Co2MnSi (P4/mmm) was studied in r²SCAN, where its dNN(Co–Mn) equals 2.42 angstrom and its dNN(Co–Si) equals 2.42 angstrom. green phase Lu211 was studied in r²SCAN, where its magnetic moment per atom equals 0.00 μ_B/atom. Within r²SCAN, AuRhF5 (C2/c) is found to have an average QTAIM charge of Au of 1.21 e, an average QTAIM charge of Rh of 1.73 e and an average QTAIM charge of F of -0.59 e. Within r²SCAN, Ca2Au3Ga4Al (P-4m2) is found to have a total DOS at the Fermi energy calculated with SOC of 0.39 per eV per atom.